Simulation summary

FrH2AsO4 (Fdd2) | r2SCAN | Vzz at the Fr nucleus 10.6 ×10²¹ V/m² | Fr quadrupolar asymmetry parameter ηQ 0.90 | Vzz at the H nucleus 2.07 ×10²¹ V/m² | H quadrupolar asymmetry parameter ηQ 0.13 | modulus of the hydrogen nuclear quadrupole coupling e²Qq/h 0.143 MHz | frequency of the uppermost H NQR line 0.112 MHz
tetragonal Ge2Pt2Tb (P4/nmm) | r2SCAN | density ρ 12.5 g/cc